First-principles data

formula & symmetry & functional & remark & result \\
\hline
monoclinic InLiP₂Se₆ & C2 & vdW-DF-cx & - & conventional cell volume (20 atoms) 478.6 Å³ \\
monoclinic CrCuP₂Te₆ & C2 & r2SCAN+rVV10 & - & unit cell volume (Z = 2) 554.4 Å³ \\
tetragonal Cu₃Ni₁₂RbTe₂Zn₇ & P4/mmm & r²SCAN & - & volume of the conventional unit cell (Z = 1) 348.8 Å³; volume per atom 13.95 Å³ \\
CuTiNS & R-3m & PET-OMat-S (machine-learned potential) & - & conventional cell volume (hexagonal axes, 24 atoms) 311.9 Å³ \\
orthorhombic La2CoO4 & Cmce & r²SCAN & - & cell volume 383.8 Å³; number of formula units Z 4 \\
orthorhombic AlLaS₂ & Pmn2₁ & PBEsol+D3 & - & volume of the unit cell (Z = 2) 163.3 Å³ \\
hexagonal Bi₂PdY₆ & P6̄2m & GGA-PBEsol & - & unit cell volume (Z = 1) 246.3 Å³; volume per atom 27.37 Å³ \\
monoclinic Ag₂As₃Au₂O₈P & Pm & rev-vdW-DF2 & - & cell volume V (Z = 1) 245.5 Å³ \\
tetragonal AlZnZr₄ & I422 & r²SCAN & - & unit-cell volume (12 atoms) 245.2 Å³; volume per atom 20.43 Å³ \\
K2NiF4-type La₂NiO₄ & - & GGA-PBEsol & doubtful & unit cell volume (Z = 2) 181.0 Å³ \\
hexagonal HfN₂Ti & P6̄m2 & MACE-MPA-0 (machine-learned potential) & - & volume of the unit cell 42.46 Å³; number of atoms in the cell 4 \\
orthorhombic Sc₃Se₂Si & Immm & r²SCAN & - & cell volume (12 atoms) 246.0 Å³ \\
gittinsite (CaO₇Si₂Zr) & - & r²SCAN & - & volume of the conventional unit cell 273.2 Å³; number of formula units Z 2 \\
rhombohedral Mg₂STe & R3m & r²SCAN & - & volume of the unit cell (hexagonal axes) 333.1 Å³; number of formula units Z 3; volume per atom 27.76 Å³ \\
rhombohedral FNSrZn & R3̄m & r²SCAN & - & conventional cell volume (hexagonal axes) 347.8 Å³; number of formula units Z 6 \\
monoclinic LuO₄Sb & P2/c & AM05 & - & volume of the unit cell 150.0 Å³; number of formula units Z 2 \\
orthorhombic As₂Ga₂TaY & F222 & GGA-PBE & - & unit-cell volume (24 atoms) 447.8 Å³ \\
rhombohedral B₂N₈Sc₃Y₃ & R3m & GGA-PBEsol & - & conventional cell volume (hexagonal axes) 520.1 Å³; number of atoms in the cell 48; volume per atom 10.84 Å³ \\
tetragonal Nb₃Se₂ & I4/mmm & r2SCAN+D4 & - & unit cell volume 197.9 Å³; number of formula units Z 2; volume per atom 19.79 Å³ \\
Lu3Si & Pm-3m & r²SCAN & - & unit cell volume 90.66 Å³; number of formula units Z 1 \\
monoclinic F₆KRb₂V & C2/m & r2SCAN+U & - & volume of the conventional unit cell (Z = 2) 348.2 Å³; volume per atom 17.41 Å³ \\
tetragonal Ga₂GeMgN₄ & I4̄ & GGA-PBEsol & - & cell volume 184.6 Å³; number of formula units Z 2 \\
K2SCl6 & Fm-3m & PET-MAD-S 1.6+D3(BJ) (machine-learned potential) & - & unit cell volume 886.9 Å³; number of formula units Z 4; volume per atom 24.64 Å³ \\
monoclinic AlGa₃Sb₄ & Cm & PBEsol+D3(BJ) & - & unit cell volume 452.5 Å³; number of formula units Z 2; volume per atom 28.28 Å³ \\